Calculated properties

## La6AlSb2 (space group P-62m)
r2SCAN+rVV10 results
density of states at the Fermi energy: 0.51 per eV per atom

## Al7As5Sb2 (space group Cm), neutral Cu interstitial, 28-atom cell, from the pure elements
DFT-PBEsol results
remark: doubtful: it relaxed to a cell whose proportions differ from the given one's by over 8%
E_f: 1.32 eV

## InGa2BAs4 (space group R3m), -0.8% biaxial strain in the (0001) plane
optB86b-vdW results
density of states N(E) averaged over approximately E_F ± 0.2 eV: 0.035 states/eV per atom

## Si3Ge(112) [diamond structure (110)]/ZnTe(110) interface
r2SCAN+rVV10 results
work of separation per unit area: 1.12 J/m^2
minimum interfacial distance: 2.31 Å
dipole potential step across the interface: 0.821 eV

## CaLaNi4Ge4 (space group P4/mmm)
DFT-r2SCAN results
abs. cross section per particle volume (small sphere in water, 400–700 nm): 20 μm²/μm³
abs. cross section per particle volume (small sphere in water, 700–1350 nm): 10 μm²/μm³

## wurtzite-derived zinc silicon nitride, Si antisite on the Zn site
DD-RSH-CAM results
remark: further charges may be stable
(2+/0) CTL above the VBM: 4.68 eV
(2+/0) CTL below the CBM: 0.81 eV

## Ba2Zn4Ga3Si (space group P-4m2)
DFT-r2SCAN results
zz component of the Ba electric-field-gradient tensor in its principal axis system: 3.16 ×10²¹ V/m²
electric field gradient asymmetry η at the barium nucleus: 0.78
absolute value of the nuclear quadrupole coupling constant of barium: 18.0 MHz
highest ν_NQR(Ba): 9.88 MHz
zz component of the Si electric-field-gradient tensor in its principal axis system: -3.62 ×10²¹ V/m²
electric field gradient asymmetry η at the silicon nucleus: 0.00

## Ti2CN (space group P4/mmm), (100) surface, outermost layer half a layer of TiC, subsurface TiN
DFT-r2SCAN results
Ti surface-atom displacement along the outward normal, referenced to the slab center: -0.28 Å
C surface-atom displacement along the outward normal, referenced to the slab center: -0.08 Å

## TlPrTe2 (space group R-3m), at 300 K
r2SCAN+rVV10 results
cubic anharmonicity of the forces at classical thermal amplitudes as a percentage of the harmonic term: 23
4ph percentage of the scattering rate of heat-carrying modes: 17
percentage contribution of tunneling to thermal conductivity: 6

## Y3HfAs4 (space group Cmmm)
DFT-r2SCAN results
unscreened Drude plasma energy: 3.97 eV
smallest eigenvalue of the unscreened plasma frequency tensor: 3.91 eV
lowest plasmon energy ħω_pl: 17.07 eV
total solar absorptance of an opaque surface: 61 %
T_vis of a 10 nm film: 38 %
hyperbolic spectral bandwidth Δ(ħω): 0.00 eV

## AgHSe (space group Aem2), +3% biaxial strain in the (100) plane, other dimensions held
r2SCAN+D3(BJ) results
ΔE vs. the undeformed cell: 3.828 meV/atom
mean biaxial stress (tension positive): 0.923 GPa

## AuGeSe (space group Pca21)
DFT-r2SCAN results
unscreened Drude plasma energy: 3.36 eV
smallest eigenvalue of the unscreened plasma frequency tensor: 2.86 eV
lowest plasmon energy ħω_pl: 17.10 eV
total solar absorptance of an opaque surface: 48 %
T_vis of a 10 nm film: 22 %
hyperbolic spectral bandwidth Δ(ħω): 0.00 eV

## Pt5Ga2Al (space group Pbam)
DFT-r2SCAN results
ρ × λ (worst axis): 25.0 ×10⁻¹⁶ Ω m²

## Ba6NiZn (space group P-31c)
DFT-r2SCAN results
distance to the convex hull: 60 meV/atom
atomization energy per atom: 2.30 eV/atom
D_calc: 3.76 g/cm^3

## MgHgS2 (space group I-42d)
DFT-r2SCAN results
distance to the convex hull: 36 meV/atom
atomization energy per atom: 2.94 eV/atom
D_calc: 4.95 g/cm^3
heat of formation with spin-orbit effects included: -0.930 eV/atom

## FrLuMnSe3 (space group Cmcm)
r2SCAN+rVV10 results
Mn-site μ_spin magnitude (incl. SOC): 4.11 Bohr magnetons